Simulation summary

Hf4Sn2CN in P-3m1 by DFT (r2SCAN) => electric field gradient V_zz at Sn -25.3 ×10²¹ V/m², asymmetry parameter of the electric field gradient at Sn 0.00, electric field gradient V_zz at C 0.23 ×10²¹ V/m², asymmetry parameter of the electric field gradient at C 0.00, electric field gradient V_zz at N -0.36 ×10²¹ V/m², asymmetry parameter of the electric field gradient at N 0.00
C26H34Br2N2 in P-1 by r²SCAN+rVV10 => electric field gradient V_zz at N -10.7 ×10²¹ V/m², asymmetry parameter of the electric field gradient at N 0.13, N quadrupolar coupling magnitude 5.31 MHz, highest ν_NQR(N) 4.15 MHz, electric field gradient V_zz at Br 72.6 ×10²¹ V/m², asymmetry parameter of the electric field gradient at Br 0.09
Rb₂Th(SH)₂S₂ in C2/m, monoclinic by r²SCAN+rVV10 => electric field gradient V_zz at Rb 2.03 ×10²¹ V/m², asymmetry parameter of the electric field gradient at Rb 0.96, Rb quadrupolar coupling magnitude 6.55 MHz, highest ν_NQR(Rb) 3.74 MHz, electric field gradient V_zz at Th -23.1 ×10²¹ V/m², asymmetry parameter of the electric field gradient at Th 0.35
CuGaTiSe₃ in Cmcm, orthorhombic by DFT (r2SCAN) => electric field gradient V_zz at Ga 0.76 ×10²¹ V/m², asymmetry parameter of the electric field gradient at Ga 0.05, Ga quadrupolar coupling magnitude 3.14 MHz, highest ν_NQR(Ga) 1.57 MHz, electric field gradient V_zz at Cu -0.29 ×10²¹ V/m², asymmetry parameter of the electric field gradient at Cu 0.21
La2Pt3SnSi4 in P-4m2 by DFT (r2SCAN) => electric field gradient V_zz at La -4.68 ×10²¹ V/m², asymmetry parameter of the electric field gradient at La 0.98, La quadrupolar coupling magnitude 23.3 MHz, highest ν_NQR(La) 4.48 MHz, electric field gradient V_zz at Sn -18.9 ×10²¹ V/m², asymmetry parameter of the electric field gradient at Sn 0.00
Ca₂IrZn₃Ga₄ in P4̄m2, tetragonal by DFT (r2SCAN) => electric field gradient V_zz at Ca -0.61 ×10²¹ V/m², asymmetry parameter of the electric field gradient at Ca 0.25, Ca quadrupolar coupling magnitude 0.598 MHz, highest ν_NQR(Ca) 0.127 MHz
Mg5Ga4Al4 in I4/m by DFT (r2SCAN) => electric field gradient V_zz at Al 0.86 ×10²¹ V/m², asymmetry parameter of the electric field gradient at Al 0.16, Al quadrupolar coupling magnitude 3.06 MHz, highest ν_NQR(Al) 0.914 MHz
BiCu₃Se₄ in Pmn2₁, orthorhombic by DFT (r2SCAN) => electric field gradient V_zz at Bi 0.84 ×10²¹ V/m², asymmetry parameter of the electric field gradient at Bi 0.38, Bi quadrupolar coupling magnitude 8.61 MHz, highest ν_NQR(Bi) 1.42 MHz
CrV₂O₆ in P4₂/mnm, tetragonal by r²SCAN+U => electric field gradient V_zz at Cr 1.72 ×10²¹ V/m², asymmetry parameter of the electric field gradient at Cr 0.29, Cr quadrupolar coupling magnitude 6.24 MHz, highest ν_NQR(Cr) 3.16 MHz, electric field gradient V_zz at V 3.81 ×10²¹ V/m², asymmetry parameter of the electric field gradient at V 0.47
Ag5SbSe4 in Cmc21 by DFT (r2SCAN) => electric field gradient V_zz at Sb -23.0 ×10²¹ V/m², asymmetry parameter of the electric field gradient at Sb 0.20, Sb quadrupolar coupling magnitude 302 MHz, highest ν_NQR(Sb) 89.7 MHz
Ni₆AuZn₂ in C2/m, monoclinic by DFT (r2SCAN) => electric field gradient V_zz at Zn 0.76 ×10²¹ V/m², asymmetry parameter of the electric field gradient at Zn 0.45, Zn quadrupolar coupling magnitude 2.23 MHz, highest ν_NQR(Zn) 0.646 MHz
UAl2Si in P4/mmm by DFT (r2SCAN) => electric field gradient V_zz at Al 2.69 ×10²¹ V/m², asymmetry parameter of the electric field gradient at Al 0.72, Al quadrupolar coupling magnitude 9.54 MHz, highest ν_NQR(Al) 2.64 MHz, electric field gradient V_zz at Si 5.62 ×10²¹ V/m², asymmetry parameter of the electric field gradient at Si 0.00
CsBeUN₃ in P2₁/m, monoclinic by DFT (r2SCAN) => electric field gradient V_zz at Cs -15.2 ×10²¹ V/m², asymmetry parameter of the electric field gradient at Cs 0.13, Cs quadrupolar coupling magnitude 1.26 MHz, highest ν_NQR(Cs) 0.270 MHz, electric field gradient V_zz at Be -0.65 ×10²¹ V/m², asymmetry parameter of the electric field gradient at Be 0.30
Pt3Cu2 in P-3m1 by DFT (r2SCAN) => electric field gradient V_zz at Cu -2.08 ×10²¹ V/m², asymmetry parameter of the electric field gradient at Cu 0.00, Cu quadrupolar coupling magnitude 11.0 MHz, highest ν_NQR(Cu) 5.52 MHz
UN in R3̄m, rhombohedral by DFT (r2SCAN) => electric field gradient V_zz at N -0.42 ×10²¹ V/m², asymmetry parameter of the electric field gradient at N 0.00, N quadrupolar coupling magnitude 0.207 MHz, highest ν_NQR(N) 0.155 MHz
Nb₄Mo₂Sn₃C₃ in C2/c, monoclinic by DFT (r2SCAN) => electric field gradient V_zz at Mo -3.01 ×10²¹ V/m², asymmetry parameter of the electric field gradient at Mo 0.15, Mo quadrupolar coupling magnitude 1.60 MHz, highest ν_NQR(Mo) 0.478 MHz
ScPdSn₂ in I4/mmm, tetragonal by DFT (r2SCAN) => electric field gradient V_zz at Sc 0.05 ×10²¹ V/m², asymmetry parameter of the electric field gradient at Sc 0.00, Sc quadrupolar coupling magnitude 0.275 MHz, highest ν_NQR(Sc) 0.059 MHz, electric field gradient V_zz at Pd 1.90 ×10²¹ V/m², asymmetry parameter of the electric field gradient at Pd 0.00
ZrTi7Ni5 in Imm2 by DFT (r2SCAN) => electric field gradient V_zz at Zr 0.88 ×10²¹ V/m², asymmetry parameter of the electric field gradient at Zr 0.47, Zr quadrupolar coupling magnitude 3.73 MHz, highest ν_NQR(Zr) 1.08 MHz
Cs₂NpF₇ in C2/c, monoclinic by r²SCAN+U => electric field gradient V_zz at Cs 3.28 ×10²¹ V/m², asymmetry parameter of the electric field gradient at Cs 0.95, Cs quadrupolar coupling magnitude 0.272 MHz, highest ν_NQR(Cs) 0.053 MHz
RbLaO₂ in R3̄m, rhombohedral by DFT (r2SCAN) => electric field gradient V_zz at Rb -8.22 ×10²¹ V/m², asymmetry parameter of the electric field gradient at Rb 0.00, Rb quadrupolar coupling magnitude 26.5 MHz, highest ν_NQR(Rb) 13.3 MHz, electric field gradient V_zz at La 19.4 ×10²¹ V/m², asymmetry parameter of the electric field gradient at La 0.00
La₂Pd₅Au₁₂ in R3̄m, rhombohedral by DFT (r2SCAN) => electric field gradient V_zz at La 4.16 ×10²¹ V/m², asymmetry parameter of the electric field gradient at La 0.00, La quadrupolar coupling magnitude 20.7 MHz, highest ν_NQR(La) 4.44 MHz
Ca₂La₄As₃N₂ in I4/mmm, tetragonal by r²SCAN+rVV10 => electric field gradient V_zz at Ca -7.06 ×10²¹ V/m², asymmetry parameter of the electric field gradient at Ca 0.00, Ca quadrupolar coupling magnitude 6.97 MHz, highest ν_NQR(Ca) 1.49 MHz, electric field gradient V_zz at La -25.3 ×10²¹ V/m², asymmetry parameter of the electric field gradient at La 0.34
KNF₆ in R3̄m, rhombohedral by DFT (r2SCAN) => electric field gradient V_zz at K 0.97 ×10²¹ V/m², asymmetry parameter of the electric field gradient at K 0.00, K quadrupolar coupling magnitude 1.42 MHz, highest ν_NQR(K) 0.709 MHz, electric field gradient V_zz at N -0.035 ×10²¹ V/m², asymmetry parameter of the electric field gradient at N 0.00
Sc₄GeAsS₂ in P2/m, monoclinic by DFT (r2SCAN) => electric field gradient V_zz at Ge 0.70 ×10²¹ V/m², asymmetry parameter of the electric field gradient at Ge 0.85, Ge quadrupolar coupling magnitude 3.30 MHz, highest ν_NQR(Ge) 0.517 MHz, electric field gradient V_zz at As 0.55 ×10²¹ V/m², asymmetry parameter of the electric field gradient at As 0.04